We ran r²SCAN on La2HfO5 [Pnma] and found that its highest lattice vibrational frequency is 766 cm^-1, its highest zone-centre LO frequency is 755 cm^-1, its mean phonon frequency is 299 cm^-1, its ΘD from the first moment of the phonon DOS is 574 K, its maximum phonon gap width Δω_max is 60 cm^-1 and its vibrational energy at 0 K is 55.7 meV per atom.